Task: estimate the r2SCAN+rVV10 result for BiGaS5Sr2 (No. 36).
Answer: number of electrons in occupied 6s states per Bi atom 2.0, centroid of the occupied Bi 6s PDOS (E_VBM = 0) -9.70 eV, number of electrons in occupied 6p states per Bi atom 2.2, number of electrons in occupied 4s states per Ga atom 1.0, centroid of the occupied Ga 4s PDOS (E_VBM = 0) -7.60 eV and number of electrons in occupied 4p states per Ga atom 1.8

Q: What does r2SCAN+U give for Sr3Fe2O5Cl2 (I4/mmm)?
A: The number of electrons in occupied 3d states per Fe atom is 5.7, the centroid of the occupied Fe 3d PDOS (E_VBM = 0) is -5.45 eV, the number of electrons in occupied 2p states per O atom is 5.3, the centroid of the occupied O 2p PDOS (E_VBM = 0) is -2.38 eV, the number of electrons in occupied 3p states per Cl atom is 5.7 and the centroid of the occupied Cl 3p PDOS (E_VBM = 0) is -3.13 eV.

Q: What does r²SCAN give for Mg6Pd5Bi (Immm)?
A: The number of electrons in occupied 4d states per Pd atom is 9.7, the occupied Pd 4d band center relative to the Fermi level is -3.05 eV, the number of electrons in occupied 6s states per Bi atom is 1.9, the occupied Bi 6s band center relative to the Fermi level is -11.45 eV, the number of electrons in occupied 6p states per Bi atom is 4.3 and the occupied Bi 6p band center relative to the Fermi level is -3.53 eV.

Task: estimate the r²SCAN result for B6Ba7O18Sc (No. 148).
Answer: number of electrons in occupied 5p states per Ba atom 5.9, occupied Ba 5p band center relative to the Fermi level -10.49 eV, number of electrons in occupied 3d states per Sc atom 1.2, occupied Sc 3d band center relative to the Fermi level -3.30 eV, number of electrons in occupied 2p states per B atom 1.1 and occupied B 2p band center relative to the Fermi level -3.88 eV

Q: What does r2SCAN+U give for Pb4FeSb3O13 (R3m)?
A: The number of electrons in occupied 6s states per Pb atom is 1.8, the centroid of the occupied Pb 6s PDOS (E_VBM = 0) is -5.50 eV, the number of electrons in occupied 6p states per Pb atom is 1.0, the centroid of the occupied Pb 6p PDOS (E_VBM = 0) is -3.11 eV, the number of electrons in occupied 3d states per Fe atom is 5.6 and the centroid of the occupied Fe 3d PDOS (E_VBM = 0) is -5.58 eV.

Task: estimate the r²SCAN result for HNa2SbZn (No. 11).
Answer: number of electrons in occupied 3d states per Zn atom 10, centroid of the occupied Zn 3d PDOS (E_VBM = 0) -7.02 eV, number of electrons in occupied 5s states per Sb atom 1.7, centroid of the occupied Sb 5s PDOS (E_VBM = 0) -8.40 eV, number of electrons in occupied 5p states per Sb atom 4.7 and centroid of the occupied Sb 5p PDOS (E_VBM = 0) -1.27 eV

Task: estimate the r²SCAN result for Al12NbZr3 (No. 99).
Answer: number of electrons in occupied 4d states per Zr atom 3.6, occupied Zr 4d band center relative to the Fermi level -2.41 eV, number of electrons in occupied 4d states per Nb atom 4.7, occupied Nb 4d band center relative to the Fermi level -2.62 eV, number of electrons in occupied 3p states per Al atom 2.1 and occupied Al 3p band center relative to the Fermi level -3.83 eV

Q: What does r²SCAN give for YRhPd4 (Cmmm)?
A: The number of electrons in occupied 4d states per Y atom is 1.7, the occupied Y 4d band center relative to the Fermi level is -2.58 eV, the number of electrons in occupied 4d states per Pd atom is 9.3, the occupied Pd 4d band center relative to the Fermi level is -2.95 eV, the number of electrons in occupied 4d states per Rh atom is 8.3 and the occupied Rh 4d band center relative to the Fermi level is -2.16 eV.

Q: What does r2SCAN+rVV10 give for Al2(SO4)(OH)3Cl·6H2O (No. 15)?
A: The number of electrons in occupied 3p states per Al atom is 0.7, the centroid of the occupied Al 3p PDOS (E_VBM = 0) is -4.21 eV, the number of electrons in occupied 1s states per H atom is 0.4, the centroid of the occupied H 1s PDOS (E_VBM = 0) is -6.56 eV, the number of electrons in occupied 3p states per S atom is 1.2 and the centroid of the occupied S 3p PDOS (E_VBM = 0) is -5.63 eV.

Task: estimate the r2SCAN+rVV10 result for C4H12N6NiS2 (No. 14).
Answer: number of electrons in occupied 1s states per H atom 0.5, centroid of the occupied H 1s PDOS (E_VBM = 0) -6.87 eV, number of electrons in occupied 3p states per S atom 4.4 and centroid of the occupied S 3p PDOS (E_VBM = 0) -3.09 eV

Q: What does r²SCAN give for Cu3Ni13 (No. 38)?
A: The number of electrons in occupied 3d states per Ni atom is 8.8, the occupied Ni 3d band center relative to the Fermi level is -2.22 eV, the number of electrons in occupied 3d states per Cu atom is 9.7 and the occupied Cu 3d band center relative to the Fermi level is -3.13 eV.

Q: What does r2SCAN+rVV10 give for CsKZnCl4 (P21/m)?
A: The number of electrons in occupied 5p states per Cs atom is 6.0, the centroid of the occupied Cs 5p PDOS (E_VBM = 0) is -6.08 eV, the number of electrons in occupied 3p states per K atom is 6.0, the centroid of the occupied K 3p PDOS (E_VBM = 0) is -11.45 eV, the number of electrons in occupied 3d states per Zn atom is 10 and the centroid of the occupied Zn 3d PDOS (E_VBM = 0) is -4.83 eV.

Task: estimate the r²SCAN result for In3RuSc4 (No. 123).
Answer: number of electrons in occupied 5p states per In atom 2.4 and occupied In 5p band center relative to the Fermi level -2.62 eV

Task: estimate the r²SCAN result for B2PrRu3 (No. 191).
Answer: number of electrons in occupied 5d states per Pr atom 2.1, occupied Pr 5d band center relative to the Fermi level -2.45 eV, number of electrons in occupied 4d states per Ru atom 7.2, occupied Ru 4d band center relative to the Fermi level -2.46 eV, number of electrons in occupied 2p states per B atom 2.3 and occupied B 2p band center relative to the Fermi level -3.69 eV

Q: What does r²SCAN give for AgIr2La5 (No. 140)?
A: The number of electrons in occupied 5d states per La atom is 2.2, the occupied La 5d band center relative to the Fermi level is -1.98 eV, the number of electrons in occupied 4f states per La atom is 0.2, the occupied La 4f band center relative to the Fermi level is -1.89 eV, the number of electrons in occupied 5d states per Ir atom is 7.9 and the occupied Ir 5d band center relative to the Fermi level is -2.73 eV.

Q: What does r²SCAN give for Nb3Ru (No. 225)?
A: The number of electrons in occupied 4d states per Nb atom is 4.2, the occupied Nb 4d band center relative to the Fermi level is -2.17 eV, the number of electrons in occupied 4d states per Ru atom is 7.2 and the occupied Ru 4d band center relative to the Fermi level is -2.88 eV.